Simulation summary

Formula & Space group & System & Theory & Result \\
\hline
NaV2O4 & C2/c, #15 & - & HSE06 & calculated VBM–CBM gap 1.23 eV \\
CsMn(SCN)3 & P21/c, #14 & V_C^{0}, Wyckoff 4e, x = 0.04, y = 0.6, z = 0.08, carbon-rich growth conditions & r²SCAN & energy of formation 1.38 eV \\